LDA run on Bi2SnS2Te2 (I-4m2, #119) finished: cell volume V (14 atoms) = 396.7 Å³
AM05 run on rock-salt TaC (Fm-3m) finished: cell volume V (8 atoms) = 87.12 Å³, volume per atom = 10.89 Å³
LDA run on silver indium selenide (R-3m, #166) finished: cell volume V (hexagonal axes) = 259.2 Å³, number of atoms in the cell = 12, volume per atom = 21.60 Å³
PBEsol run on InGaAsSb (P3m1, #156) finished: cell volume V = 341.0 Å³, number of formula units Z = 3
PET-OMat-S (machine-learned potential) run on CdCuS2 (P-4m2, #115) finished: cell volume V = 86.26 Å³, number of formula units Z = 1
PBE run on AlB2-type yttrium disilicide finished: cell volume V (Z = 1) = 57.66 Å³
r2SCAN run on Sc17KSe25 (P1, #1) finished: cell volume V (Z = 1) = 1130 Å³
r2SCAN run on Tm5S7 (C2/m) finished: cell volume V (24 atoms) = 520.6 Å³, volume per atom = 21.69 Å³
PBEsol run on InAl3Zr8 (Imm2, #44) finished: cell volume V = 489.0 Å³, number of formula units Z = 2
PBEsol run on ZnBeGe2As4 (I-42m, #121) finished: cell volume V = 333.9 Å³, number of atoms in the cell = 16, volume per atom = 20.87 Å³
HSE06 run on PtMg2SrGe (I4mm, #107) finished: cell volume V = 226.4 Å³, number of atoms in the cell = 10, volume per atom = 22.64 Å³
r2SCAN run on aluminum fluoride (Pm-3m, #221) finished: cell volume V (4 atoms) = 46.68 Å³, volume per atom = 11.67 Å³
PET-OMat-S (machine-learned potential) run on PdPtGeSi (Pmc21, #26) finished: cell volume V = 127.8 Å³, number of atoms in the cell = 8, volume per atom = 15.98 Å³
MACE-MPA-0 (machine-learned potential) run on Ti3ZrO8 (Cmmm, #65) finished: cell volume V = 271.7 Å³, number of formula units Z = 2
rev-vdW-DF2 run on ScSb7P8O32 (Cm, #8) finished: cell volume V = 1291 Å³, number of atoms in the cell = 96, volume per atom = 13.45 Å³
PET-OMAD-S+D3(BJ) (machine-learned potential) run on SiCl3 (R-3, #148) finished: cell volume V (hexagonal axes, Z = 6) = 649.5 Å³, volume per atom = 27.06 Å³